compound, symmetry, method, result
Pd₄Au₃Al, "I4/mmm, tetragonal", r2SCAN, energy above hull 8 meV/atom; cohesive energy 4.15 eV/atom; states at Fermi level 0.18 per eV per atom; unenhanced Sommerfeld coefficient 3.44 mJ/(mol K²); density 13.81 g/cm³; formation energy with spin-orbit coupling -0.377 eV/atom
CaLa₅Zn₆, "Cmmm, orthorhombic", r2SCAN, energy above hull 10 meV/atom; cohesive energy 2.86 eV/atom; states at Fermi level 0.90 per eV per atom; unenhanced Sommerfeld coefficient 25.4 mJ/(mol K²); density 5.96 g/cm³
Pd₂HfTe₃, "P2₁/m, monoclinic", r2SCAN+rVV10, energy above hull 63 meV/atom; cohesive energy 4.47 eV/atom; states at Fermi level 0.63 per eV per atom; unenhanced Sommerfeld coefficient 8.82 mJ/(mol K²); density 8.41 g/cm³; formation energy with spin-orbit coupling -0.621 eV/atom
ZrTi₂In₅, "I4/mmm, tetragonal", r2SCAN, energy above hull 10 meV/atom; cohesive energy 3.68 eV/atom; states at Fermi level 0.45 per eV per atom; unenhanced Sommerfeld coefficient 8.48 mJ/(mol K²); density 7.67 g/cm³
Cs₃CeTh₂Se₆, "C2/m, monoclinic", r2SCAN+rVV10, energy above hull 22 meV/atom; cohesive energy 4.82 eV/atom; states at Fermi level 0.72 per eV per atom; unenhanced Sommerfeld coefficient 20.5 mJ/(mol K²); density 6.05 g/cm³; formation energy with spin-orbit coupling -1.858 eV/atom
Y₄Ag₃In₂, "C2/m, monoclinic", r2SCAN, energy above hull 70 meV/atom; cohesive energy 3.72 eV/atom; states at Fermi level 0.61 per eV per atom; unenhanced Sommerfeld coefficient 12.96 mJ/(mol K²); density 6.88 g/cm³
YScAu₆, "C2/m, monoclinic", r2SCAN, energy above hull 58 meV/atom; cohesive energy 4.25 eV/atom; states at Fermi level 0.43 per eV per atom; unenhanced Sommerfeld coefficient 8.16 mJ/(mol K²); density 14.41 g/cm³; formation energy with spin-orbit coupling -0.677 eV/atom
Zr₂Zn₂InGa, "P6̄m2, hexagonal", r2SCAN, energy above hull 49 meV/atom; cohesive energy 3.69 eV/atom; states at Fermi level 0.36 per eV per atom; unenhanced Sommerfeld coefficient 5.16 mJ/(mol K²); density 7.53 g/cm³
Ba₅GaSi₂, "I4/mcm, tetragonal", r2SCAN, energy above hull 37 meV/atom; cohesive energy 3.22 eV/atom; states at Fermi level 0.49 per eV per atom; unenhanced Sommerfeld coefficient 9.12 mJ/(mol K²); density 4.29 g/cm³
Sc₃CoPt, "P1̄, triclinic", r2SCAN, energy above hull 115 meV/atom; cohesive energy 5.13 eV/atom; states at Fermi level 0.64 per eV per atom; unenhanced Sommerfeld coefficient 7.50 mJ/(mol K²); density 7.03 g/cm³; formation energy with spin-orbit coupling -0.627 eV/atom
Ti₂Fe₂Rh₂InGa, "P4̄m2, tetragonal", r2SCAN, energy above hull 97 meV/atom; cohesive energy 4.82 eV/atom; states at Fermi level 0.38 per eV per atom; unenhanced Sommerfeld coefficient 7.12 mJ/(mol K²); density 8.58 g/cm³
MnFe₆Co, "R3̄m, rhombohedral", r2SCAN, energy above hull 68 meV/atom; cohesive energy 4.50 eV/atom; states at Fermi level 0.44 per eV per atom; unenhanced Sommerfeld coefficient 8.24 mJ/(mol K²); density 7.78 g/cm³
Sc₂Rh₃Sn, "P3̄m1, trigonal", r2SCAN, energy above hull 15 meV/atom; cohesive energy 5.58 eV/atom; states at Fermi level 0.72 per eV per atom; unenhanced Sommerfeld coefficient 10.14 mJ/(mol K²); density 8.71 g/cm³; formation energy with spin-orbit coupling -0.967 eV/atom
Ca₅Rh₂, "C2/c, monoclinic", r2SCAN, energy above hull 0.0 meV/atom; cohesive energy 3.38 eV/atom; states at Fermi level 0.49 per eV per atom; unenhanced Sommerfeld coefficient 8.05 mJ/(mol K²); density 3.43 g/cm³
Dy2Co12P7, P-6, r2SCAN, energy above hull 0.0 meV/atom; states at Fermi level 0.32 per eV per atom; unenhanced Sommerfeld coefficient 15.8 mJ/(mol K²); density 8.34 g/cm³; net moment without 4f moments 9.13 μB per formula unit
VWFe₄, "P3̄m1, trigonal", r2SCAN, energy above hull 192 meV/atom; cohesive energy 5.11 eV/atom; states at Fermi level 0.97 per eV per atom; unenhanced Sommerfeld coefficient 13.74 mJ/(mol K²); density 9.93 g/cm³; formation energy with spin-orbit coupling 0.108 eV/atom
TbRuB₂, "Pnma, orthorhombic", r2SCAN, energy above hull 3 meV/atom; states at Fermi level 0.65 per eV per atom; unenhanced Sommerfeld coefficient 6.12 mJ/(mol K²); density 9.37 g/cm³
PdAuSe₄, "P2/m, monoclinic", r2SCAN, energy above hull 3 meV/atom; cohesive energy 3.14 eV/atom; states at Fermi level 0.43 per eV per atom; unenhanced Sommerfeld coefficient 6.12 mJ/(mol K²); density 7.56 g/cm³; formation energy with spin-orbit coupling -0.206 eV/atom
MgHfPt, Pnma, r2SCAN, energy above hull 0.0 meV/atom; cohesive energy 5.44 eV/atom; states at Fermi level 0.44 per eV per atom; unenhanced Sommerfeld coefficient 3.12 mJ/(mol K²); density 11.71 g/cm³; formation energy with spin-orbit coupling -0.853 eV/atom
SrCaSi₂, "Amm2, orthorhombic", r2SCAN, energy above hull 13 meV/atom; cohesive energy 3.87 eV/atom; states at Fermi level 0.31 per eV per atom; unenhanced Sommerfeld coefficient 2.96 mJ/(mol K²); density 2.96 g/cm³
Ba2Au3Zn, Fmmm, r2SCAN, energy above hull 0.0 meV/atom; cohesive energy 3.35 eV/atom; states at Fermi level 0.67 per eV per atom; unenhanced Sommerfeld coefficient 9.48 mJ/(mol K²); density 9.14 g/cm³; formation energy with spin-orbit coupling -0.709 eV/atom
ZrTi₂Pd, "P4/mmm, tetragonal", r2SCAN, energy above hull 81 meV/atom; cohesive energy 5.06 eV/atom; states at Fermi level 0.94 per eV per atom; unenhanced Sommerfeld coefficient 8.88 mJ/(mol K²); density 6.88 g/cm³
Sc5Au4Ga, P4/mmm, r2SCAN, energy above hull 9 meV/atom; cohesive energy 4.48 eV/atom; states at Fermi level 0.58 per eV per atom; unenhanced Sommerfeld coefficient 13.7 mJ/(mol K²); density 9.33 g/cm³; formation energy with spin-orbit coupling -0.841 eV/atom
Ca₅Ga₂Bi, "I4/mcm, tetragonal", r2SCAN, energy above hull 0.0 meV/atom; cohesive energy 2.94 eV/atom; states at Fermi level 0.44 per eV per atom; unenhanced Sommerfeld coefficient 8.32 mJ/(mol K²); density 3.79 g/cm³; formation energy with spin-orbit coupling -0.634 eV/atom
HfPd₈Sn₂, "C2/m, monoclinic", r2SCAN, energy above hull 76 meV/atom; cohesive energy 4.73 eV/atom; states at Fermi level 0.45 per eV per atom; unenhanced Sommerfeld coefficient 11.8 mJ/(mol K²); density 11.69 g/cm³; formation energy with spin-orbit coupling -0.572 eV/atom
ScMgZnAl, "Pmmm, orthorhombic", r2SCAN, energy above hull 71 meV/atom; cohesive energy 3.00 eV/atom; states at Fermi level 0.34 per eV per atom; unenhanced Sommerfeld coefficient 3.16 mJ/(mol K²); density 3.65 g/cm³
TiRhPt₂, "P4/mmm, tetragonal", r2SCAN, energy above hull 0.0 meV/atom; cohesive energy 6.27 eV/atom; states at Fermi level 0.65 per eV per atom; unenhanced Sommerfeld coefficient 6.08 mJ/(mol K²); density 15.36 g/cm³; formation energy with spin-orbit coupling -0.889 eV/atom
HfZrTiNi3PdAs4, Pm, r2SCAN, energy above hull 21 meV/atom; cohesive energy 5.02 eV/atom; states at Fermi level 0.13 per eV per atom; unenhanced Sommerfeld coefficient 3.3 mJ/(mol K²); density 8.47 g/cm³; formation energy with spin-orbit coupling -0.812 eV/atom
Hf₆CuTe₂, "P6̄2m, hexagonal", r2SCAN, energy above hull 20 meV/atom; cohesive energy 5.60 eV/atom; states at Fermi level 0.38 per eV per atom; unenhanced Sommerfeld coefficient 8.10 mJ/(mol K²); density 12.42 g/cm³; formation energy with spin-orbit coupling -0.415 eV/atom
MnNi2ZnN, P4/mmm, r2SCAN, energy above hull 82 meV/atom; cohesive energy 4.02 eV/atom; states at Fermi level 0.44 per eV per atom; unenhanced Sommerfeld coefficient 5.25 mJ/(mol K²); density 7.63 g/cm³
Ga₅P₃Te₃, "Pmm2, orthorhombic", r2SCAN+rVV10, energy above hull 39 meV/atom; cohesive energy 3.44 eV/atom; states at Fermi level 0.03 per eV per atom; unenhanced Sommerfeld coefficient 0.7 mJ/(mol K²); density 5.08 g/cm³; formation energy with spin-orbit coupling -0.412 eV/atom
AcPtSnO₆, "P3̄1c, trigonal", r2SCAN, energy above hull 86 meV/atom; cohesive energy 5.15 eV/atom; states at Fermi level 0.60 per eV per atom; unenhanced Sommerfeld coefficient 12.78 mJ/(mol K²); density 7.95 g/cm³; formation energy with spin-orbit coupling -1.887 eV/atom